Within hybrid DFT (HSE06), CoPdNi4 (space group P2/m) (remark: doubtful: the cell isn't fully relaxed) is found to have a cell volume (Z = 1) of 74.28 Å³.
Within PET-OMat-S (machine-learned potential), GaIn4As3P2 (space group R3m) is found to have a cell volume (hexagonal axes) of 817.1 Å³, a number of atoms in the cell of 30 and a volume per atom of 27.24 Å³.
Pb2FeI6 (space group Fm-3m) was studied in DFT (LDA), where its cell volume equals 1095 Å³, its number of atoms in the cell equals 36 and its volume per atom equals 30.41 Å³.
K2CuAlP2 (space group P-4m2) was studied in r²SCAN+rVV10, where its cell volume equals 126.7 Å³ and its number of atoms in the cell equals 6.